r2SCAN gives Al2Sc6N [#225] an energy above hull of 50 meV/atom, a cohesive energy of 4.76 eV/atom, a states at Fermi level of 0.90 per eV per atom, an unenhanced Sommerfeld coefficient of 19.17 mJ/(mol K²) and a density of 3.22 g/cm³.
r2SCAN predicts that Ti3Zn2O8 [#212] has a volume at 300 K of 11.41 Å³/atom, a density at 300 K of 4.51 g/cm³, a static bulk modulus of 140 GPa, a bulk modulus at 0 K of 138 GPa, a bulk modulus at 300 K of 137 GPa and a heat capacity at constant pressure at 300 K of 244 J/(mol K). As measured, Ti3Zn2O8 (P4332) has a density of 4.52 g/cm³ (ordered spinel, X-ray density).
r2SCAN predicts that Ir9Y2La [#166] has an energy above hull of 0.0 meV/atom, a cohesive energy of 6.99 eV/atom, a states at Fermi level of 0.97 per eV per atom, an unenhanced Sommerfeld coefficient of 27.6 mJ/(mol K²), a density of 15.88 g/cm³ and a formation energy with spin-orbit coupling of -0.647 eV/atom.
r2SCAN predicts that In9Y2La [#123] has an energy above hull of 2 meV/atom, a cohesive energy of 3.36 eV/atom, a states at Fermi level of 0.46 per eV per atom, an unenhanced Sommerfeld coefficient of 13.0 mJ/(mol K²) and a density of 7.36 g/cm³.
r2SCAN gives Ga2PtRhCa [#129] an energy above hull of 0.0 meV/atom, a cohesive energy of 4.67 eV/atom, a states at Fermi level of 0.37 per eV per atom, an unenhanced Sommerfeld coefficient of 4.35 mJ/(mol K²), a density of 8.60 g/cm³ and a formation energy with spin-orbit coupling of -0.876 eV/atom.
r2SCAN+U predicts that Co2B2O5 [#2] has a vibrational entropy (50 K) of 6.3 J/(mol K), a vibrational entropy (100 K) of 30.6 J/(mol K), a vibrational entropy (200 K) of 88.2 J/(mol K), a vibrational entropy (298 K) of 138.6 J/(mol K), a vibrational entropy (600 K) of 255.6 J/(mol K) and a vibrational entropy (1000 K) of 358.2 J/(mol K).
r2SCAN+rVV10 gives Sb53Te47 glass (remark: a learned potential made the glass) a vibrational entropy at 300 K of 6.05 k_B per atom and a zero-point energy of 17.0 meV/atom.
PBEsol+DMFT predicts that the (101) surface of ZrCr2Al4 [I4/mmm] (3.9 Å film) has an electronic heat capacity coefficient γ of 7.686 mJ/(mol K²).
r2SCAN gives Hf2Al3Si2 [C2/m] an energy above hull of 76 meV/atom, a cohesive energy of 5.11 eV/atom, a states at Fermi level of 0.40 per eV per atom, an unenhanced Sommerfeld coefficient of 6.65 mJ/(mol K²), a density of 7.18 g/cm³ and a formation energy with spin-orbit coupling of -0.418 eV/atom.
r2SCAN predicts that MnRh4Sn2 [R-3m] has an energy above hull of 71 meV/atom, a cohesive energy of 4.93 eV/atom, a states at Fermi level of 0.35 per eV per atom, an unenhanced Sommerfeld coefficient of 5.88 mJ/(mol K²), a density of 10.06 g/cm³ and a formation energy with spin-orbit coupling of -0.425 eV/atom.
r2SCAN gives Pd2Au2In [C2/m] an energy above hull of 60 meV/atom, a cohesive energy of 3.81 eV/atom, a states at Fermi level of 0.36 per eV per atom, an unenhanced Sommerfeld coefficient of 4.20 mJ/(mol K²), a density of 14.21 g/cm³ and a formation energy with spin-orbit coupling of -0.325 eV/atom.
PBEsol+DMFT at 600 K with a fixed double counting gives Al5Cr8Th2Y2GeC6 [#38] (double counting: fixed, bands: pbesol, kelvin: 600) a magnetic ions' share of the states at the poorer edge of the gap by DMFT, taken as 0 if there is no gap or a wide band sets it of 0.00 % and an electronic heat capacity coefficient by DMFT of 86 mJ/(mol K²).
r2SCAN predicts that LaZnF5 [C2/c] has an isochoric heat capacity (50 K) of 42.0 J/(mol K), an isochoric heat capacity (100 K) of 90.3 J/(mol K), an isochoric heat capacity (200 K) of 137.9 J/(mol K), an isochoric heat capacity (298 K) of 155.4 J/(mol K), an isochoric heat capacity (600 K) of 169.4 J/(mol K) and an isochoric heat capacity (1000 K) of 172.9 J/(mol K).
r2SCAN gives Ga4Au4La [#137] an energy above hull of 55 meV/atom, a cohesive energy of 3.69 eV/atom, a states at Fermi level of 0.40 per eV per atom, an unenhanced Sommerfeld coefficient of 8.46 mJ/(mol K²), a density of 11.35 g/cm³ and a formation energy with spin-orbit coupling of -0.488 eV/atom.
r2SCAN predicts that Ti8Bi9 [P4/nmm] has an energy above hull of 0.0 meV/atom, a cohesive energy of 3.64 eV/atom, a states at Fermi level of 0.54 per eV per atom, an unenhanced Sommerfeld coefficient of 21.8 mJ/(mol K²), a density of 9.55 g/cm³ and a formation energy with spin-orbit coupling of -0.192 eV/atom.
PBEsol+DMFT gives RuLaAs2 [#166] an electronic heat capacity coefficient γ of 7.280 mJ/(mol K²).
r2SCAN gives Zn5Au7Sc [#44] an energy above hull of 57 meV/atom, a cohesive energy of 3.04 eV/atom, a states at Fermi level of 0.36 per eV per atom, an unenhanced Sommerfeld coefficient of 10.9 mJ/(mol K²), a density of 13.35 g/cm³ and a formation energy with spin-orbit coupling of -0.332 eV/atom.
r2SCAN gives Ir3Li [#44] an energy above hull of 0.0 meV/atom, a cohesive energy of 5.94 eV/atom, a states at Fermi level of 0.66 per eV per atom, an unenhanced Sommerfeld coefficient of 6.24 mJ/(mol K²), a density of 17.82 g/cm³ and a formation energy with spin-orbit coupling of -0.202 eV/atom.
PET-OMAD-S (machine-learned potential) gives IrW [#123] a lowest optical phonon at the zone centre (negative if imaginary) of 124.8 cm⁻¹, a mean linear thermal expansion coefficient at 300 K of 5.474 10⁻⁶/K, a thermal expansion coefficient across the c axis at 300 K of 4.101 10⁻⁶/K, a thermal expansion coefficient along the c axis at 300 K of 8.221 10⁻⁶/K, a mean Grüneisen parameter at 300 K of 2.027 and a heat capacity at constant pressure at 300 K of 48.48 J/(mol K).
r2SCAN gives PdAg4F5 [#87] an energy above hull of 38 meV/atom, a cohesive energy of 3.12 eV/atom, a states at Fermi level of 0.12 per eV per atom, an unenhanced Sommerfeld coefficient of 2.8 mJ/(mol K²) and a density of 7.16 g/cm³.
r2SCAN gives SrPd2Zn2 [I4/mmm] an energy above hull of 16 meV/atom, a cohesive energy of 3.18 eV/atom, a states at Fermi level of 0.33 per eV per atom, an unenhanced Sommerfeld coefficient of 3.90 mJ/(mol K²) and a density of 7.27 g/cm³.
r2SCAN predicts that SnCa [#139] has an energy above hull of 43 meV/atom, a cohesive energy of 3.38 eV/atom, a states at Fermi level of 0.34 per eV per atom, an unenhanced Sommerfeld coefficient of 1.62 mJ/(mol K²), a density of 4.72 g/cm³ and a formation energy with spin-orbit coupling of -0.708 eV/atom. Experimentally, SnCa (Cmcm) has a formation enthalpy of -38 kcal/mol, or -0.824 eV/atom (298 K).
r2SCAN gives CsH2AsO4 [Fdd2] an isochoric heat capacity (50 K) of 43.2 J/(mol K), an isochoric heat capacity (100 K) of 69.6 J/(mol K), an isochoric heat capacity (200 K) of 100.8 J/(mol K), an isochoric heat capacity (298 K) of 121.6 J/(mol K), an isochoric heat capacity (600 K) of 157.6 J/(mol K) and an isochoric heat capacity (1000 K) of 177.6 J/(mol K).
r2SCAN predicts that Y2LaCaS4 [#10] has an energy above hull of 24 meV/atom, a cohesive energy of 5.59 eV/atom, a states at Fermi level of 0.41 per eV per atom, an unenhanced Sommerfeld coefficient of 7.68 mJ/(mol K²) and a density of 4.45 g/cm³.